Task: estimate the DFT-PBE result for B1 lead selenide (PbSe).
Answer: Cp (300 K) 52.68 J/(mol K) and entropy at 298.15 K 106.16 J/(mol K)
Experimentally, it has a heat capacity of 50.2 J/(mol K) (cubic, 298 K) and a standard entropy of 102.5 J/(mol K) (298 K).

Q: What does DFT-PBE give for rock-salt potassium iodide (KI) (3 GPa)?
A: The Cp (300 K) is 50.02 J/(mol K) and the entropy at 298.15 K is 96.42 J/(mol K).
In experiments on KI (Fm-3m) at ambient pressure, the heat capacity is 52.93 J/(mol K) (298 K) and the standard entropy is 106.3 J/(mol K) (298.15 K).

Q: What does DFT-PBE give for potassium (K) (space group Im-3m) (2 GPa)?
A: The Cp (300 K) is 25.56 J/(mol K) and the entropy at 298.15 K is 54.46 J/(mol K).
In the lab, K (bcc, Im-3m) at ambient pressure shows a heat capacity of 29.58 J/(mol K) (298 K) and a standard entropy of 64.63 J/(mol K) (298.15 K).

Q: What does DFT-PBEsol give for CsInSe2 (space group I4/mcm)?
A: The Cp (300 K) is 100.04 J/(mol K), the entropy at 298.15 K is 184.76 J/(mol K) and the long-wavelength index of refraction (isotropic average) is 2.368.

Task: estimate the PET-OMAD-S (machine-learned potential) result for B1 zirconium carbide (ZrC) (3 GPa) (remark: doubtful: the result may have an error that comes from the set-up or the analysis).
Answer: Cp (300 K) 37.90 J/(mol K) and entropy at 298.15 K 34.02 J/(mol K)
In experiments on ZrC (Fm-3m) at ambient pressure, the heat capacity is 37.9 J/(mol K) (298 K). In experiments on ZrC (cubic, Fm-3m) at ambient pressure, the standard entropy is 33.3 J/(mol K) (298 K).

Q: What does DFT-PBEsol give for aluminum antimonide (AlSb) (6 GPa)?
A: The Cp (300 K) is 44.60 J/(mol K) and the entropy at 298.15 K is 65.78 J/(mol K).
In the lab, AlSb (F-43m) at ambient pressure shows a heat capacity of 11.07 cal/(mol K) (298 K). In the lab, AlSb (zincblende, F-43m) at ambient pressure shows a standard entropy of 63 J/(mol K) (298 K).